First-principles data

Pd8Al21 in I41/a, #88 / r2SCAN / unit cell volume (116 atoms) 1799 Å³
Mn3NiSb3As5 in Pm, #6 / PET-OMat-S (machine-learned potential) (remark: not the ground state) / unit-cell volume 213.5 Å³ / number of formula units Z 1
tellurobismuthite (Bi2Te3) / vdW-DF-C09 / conventional cell volume (hexagonal axes) 517.0 Å³ / number of atoms in the cell 15 / volume per atom 34.47 Å³
CuPtSnS4 in Imma / r2SCAN / unit cell volume 537.0 Å³ / number of atoms in the cell 28
Cd3MnS3Se in Amm2, #38 / r2SCAN / unit cell volume (16 atoms) 406.5 Å³
MgCu2-type SrAl2 in Fd-3m / SevenNet-l3i5 (machine-learned potential) / unit-cell volume (24 atoms) 568.7 Å³
GaP2H3 in Cc, #9 / r2SCAN / volume of the conventional unit cell 390.2 Å³ / number of atoms in the cell 24 / volume per atom 16.26 Å³
Mn7GeN2 in P4/mmm, #123 / r2SCAN / unit cell volume 126.5 Å³ / number of formula units Z 1
Hf5CN4 in I4/m, #87 / LDA / cell volume V (20 atoms) 226.3 Å³
Mg2La3Sn in Cmmm, #65 / PBEsol / volume of the conventional unit cell (Z = 2) 354.0 Å³
C15 ScAl2 / PBE / volume of the unit cell (24 atoms) 436.8 Å³
Na2RuO4 in P-62m, #189 / r2SCAN / cell volume 90.02 Å³ / number of formula units Z 1